Computed values

r2SCAN+rVV10 predicts that BaLaBi₂S₆ (#14) has a shear elastic modulus of 28.1 GPa, a Young's modulus of 71.8 GPa, a Poisson ratio (ν) of 0.28, a density of 5.76 g/cm³, a bulk modulus (K) of 53.5 GPa and an elastic anisotropy (universal index) of 0.38.
DFT-r2SCAN predicts that Pd₇O₈ (#200) has a reflectivity (450 nm) of 39 %, a reflectivity (550 nm) of 48 %, a reflectivity (633 nm) of 46 % and a reflectivity (650 nm) of 46 %.
DFT-HSE06 gives LiZr₂(AsO₄)₃ (101̄4) (#167) (terminated by O over ZrO, from the bulk band edges) an E_vac − E_VBM of 8.04 eV.
r2SCAN+U gives Pb₈Fe₃F₂₄ (#2) a DOS effective mass md* of the conduction band of 24 mₑ, an electron effective density of states (Nc) at room temperature of 3e+21 per cm³, a separation between the lowest conduction band and the next one of the same spin of 0.00 eV, a separation between the spin-up and spin-down conduction band minima of 1.83 eV, a mdh* of 17 mₑ and a valence-band effective DOS at room temperature of 1.8e+21 per cm³.
DFT-r2SCAN gives K₂BaPa₂O₇ (#139) a Pa 5f PDOS per atom integrated over occupied states of 1.5, a band center ε_5f − E_VBM of occupied Pa states of -1.67 eV, an O 2p PDOS per atom integrated over occupied states of 4.8 and a band center ε_2p − E_VBM of occupied O states of -1.88 eV.
DFT-HSE06 predicts that Rb3Mg2US6 (C2/m) has a theoretical min. direct gap of 2.94 eV.
DFT-HSE06 gives ZrSi2O6 (C2/c) an ε∞ of 2.88, a RI of 1.70, an optical birefringence of 0.052, a below-gap reflectance of 0.067 and an electronic polarisability of 10.6 Å³ per formula unit.
DFT-r2SCAN gives LaZr2Fe9 (R-3m) a mean atomic volume of 15.1 Å^3/atom.
r2SCAN+U predicts that LiTl₂UCl₆ (#14) has a site-projected magnetic moment of U of 2.71 μ_B.
r2SCAN+rVV10 shifted to the HSE06 gap gives K₂LaPmTe₄ (#10) an index of refraction at 589 nm for light polarized perpendicular to the ab-plane of 2.60, a refractive index along the a axis at 589 nm of 2.91 and a nb(589 nm) of 2.91.
DFT-r2SCAN gives CeNiC₂ (#38) a C11 of 195 GPa, a C12 of 66.0 GPa, a C13 of 77.7 GPa, a C22 of 324 GPa, a C23 of 124 GPa and a C33 of 251 GPa.
DFT-r2SCAN predicts that monoclinic silver(II) oxide (101̄) (terminated by O over 2 Ag) has a theoretical surface electronic gap of 0.00 eV.
DFT-r2SCAN gives Sc₂CuZn (#123) a mean atoms-in-molecules (AIM) basin volume for Sc of 11.9 Å3, a mean atoms-in-molecules (AIM) basin volume for Cu of 23.5 Å3 and a mean atoms-in-molecules (AIM) basin volume for Zn of 23.6 Å3.
r2SCAN with HSE06 band edges gives La on Ba's site in Ba3(VO)2(PO4)4 (P-1) (site 2i at 0.42 0.79 0.41) (remark: further charges may be stable) a ZPL for capture of a valence-band hole (initial charge state 0) of 2.16 eV, an E_rel (h⁺ capture at q = 0) of 0.76 eV, an average vibrational quantum for hole capture by a center of charge 0 of 95 meV, a lower bound on the Huang–Rhys factor S for hole capture in charge state 0 of 8.0, a classical barrier height Eb for nonradiative h⁺ capture at q = 0 of 0.64 eV and a PL peak position for radiative hole capture by the 0 charge state of 1.40 eV.
DFT-r2SCAN predicts that Sr₂Ag₄Zn₃ (#69) has an absorption cross section per particle volume (C_abs/V) for a small sphere immersed in water, 400 to 700 nm of 27 μm²/μm³ and an absorption cross section per particle volume (C_abs/V) for a small sphere immersed in water, 700 to 1350 nm of 3.5 μm²/μm³.
DFT-r2SCAN gives Sr₂Cu₆ZnAl (#12) a hyperbolic bandwidth of 0.00 eV and a mean imaginary part of the interband dielectric function from 800 to 2500 nm of 44.
DFT-HSE06 gives substitutional F on the O site in 2H delafossite copper indium oxide a (0/1+) defect level above the top of the valence band of 1.58 eV and a (0/1+) defect level below the bottom of the conduction band of 0.10 eV.
DFT-r2SCAN gives Ag₂Pd(NO₂)₄ (#14) a shear elastic modulus of 6.7 GPa, a Young's modulus of 18.4 GPa, a Poisson ratio (ν) of 0.37, a density of 4.24 g/cm³, a bulk modulus (K) of 18.9 GPa and an elastic anisotropy (universal index) of 5.8.
DFT-HSE06 predicts that KCoIrCl6 (C2) has a largest sphere-integrated Co moment magnitude of 2.69 μ_B.
mTASK predicts that Rb₄PtAs₂ (#12) has a DOS near EF (about ±0.4 eV) of 0.772 states/eV per atom.
r2SCAN+rVV10 predicts that Sn₂GeBr₆ (#164) has a DOS effective mass md* of the conduction band of 0.77 mₑ, an electron effective density of states (Nc) at room temperature of 1.7e+19 per cm³, a splitting between the lowest and second-lowest conduction bands of 0.53 eV, a hole effective mass mp* of 3.4 mₑ, a mdh* of 5.0 mₑ and a valence-band effective DOS at room temperature of 2.8e+20 per cm³.
vdW-DF2 predicts that Zr₈CN₂ (#12) (remark: doubtful: it includes the strain energy of another functional's geometry) has an E_f of -0.83 eV atom⁻¹.
DFT-r2SCAN predicts that Tb₃Cu₃Sb₄ (#220) has a maximum phonon wavenumber of 205 cm^-1, an average phonon wavenumber of 125 cm^-1, a ΘD from the first moment of the phonon DOS of 239 K, a largest gap in the vibrational density of states (VDOS) of 8 cm^-1, a vibrational zero-point energy of 23.2 meV/atom and a specific heat at constant volume at 298 K of 0.209 J g⁻¹ K⁻¹.
DFT-r2SCAN predicts that Ti₅Si (101̄0) (#155) (4.3 Å film) has an E_vac − EF of 3.85 eV.
r2SCAN+rVV10 with HSE06 band edges gives F-43m AlSb(111)B on P63/mmc MoS2(0001) a VBM of the film relative to the substrate of 1.10 eV and a CBM of the film relative to the substrate of 1.21 eV.
DFT-r2SCAN predicts that TaMoB2 (Amm2) has a color coordinate L* of 77, an a* of 0.00, a colour coordinate b* of 6 and a CIE 1976 a,b chroma of 6.
r2SCAN+rVV10 predicts that Y₈Ge₃Te₅ (#166) has an Y 4d PDOS per atom integrated over occupied states of 2.0, a Ge 4s PDOS per atom integrated over occupied states of 1.4, a mean energy of the filled germanium 4s states measured from the Fermi level of -8.36 eV, a Ge 4p PDOS per atom integrated over occupied states of 3.3, a mean energy of the filled germanium 4p states measured from the Fermi level of -1.92 eV and a Te 5s PDOS per atom integrated over occupied states of 1.6.
r2SCAN+U gives MnSnTeO₆ (#163) an asymptotic Curie temperature of -24 K.
DFT-r2SCAN gives Mg₄Ir₃Cu (#139) a plasma frequency of 5.56 eV, a Fermi-surface rms average of vF of 6.59 ×10⁵ m/s, a figure of merit ρ0λ of 12.0 ×10⁻¹⁶ Ω m², a lowest plasma frequency ωp of 5.34 eV, a maximum plasma energy ħω_p of 5.67 eV and a product of resistivity and electron mean free path along the most favourable axis of 11.2 ×10⁻¹⁶ Ω m².
r2SCAN+rVV10 and r2SCAN gives BaAg2SiSe2S2 (C2) a C44 of 22.8 GPa, a C55 of 13.2 GPa, a C66 of 22.4 GPa, a C15 of 1.4 GPa, a C25 of -5.4 GPa and a C35 of -1.7 GPa.
r2SCAN with HSE06 band edges gives substitutional Tm on the Y site in Cs₃Y(PO₄)₂ (#4) (site 2a at 0.16 0.15 0.66, in the growth that favours it most) a formation energy at the VBM for charge state 0 of -0.01 eV.
DFT-HSE06 predicts that the (010) surface of C2H6N4O4PRb (Fdd2) (ending in H (out of NH) over NH (out of NH2), CO, O, H (out of NH2), NH, RbP, N (out of NH) and NH2, from the bulk band edges) has an E_vac − E_VBM of 6.60 eV.